Calculated properties

Compound, Symmetry, Theory, Band gap of the r2SCAN starting point for G0W0 [eV]
SnLi2Te3, Cc, derived from DFT (r²SCAN), 1.19